LiAgCdSnSe₂S₂ in C2, #5 | r2SCAN | total magnetic moment per formula unit 0.00 μB
Sc₂SnSe₄ in Fd3̄m, #227 | r²SCAN+rVV10 | total magnetic moment per formula unit 0.00 μB